Simulation summary

Formula & Symmetry & Theory & Lowest optical phonon at the zone centre (negative if imaginary) [cm⁻¹] \\
\hline
WTaSe$_{3}$S & Pm, No. 6 & r2SCAN+D3(BJ) & 57.71 \\
AlMnF$_{5}$ & Immm, No. 71 & hybrid DFT (HSE06) & 53.02 \\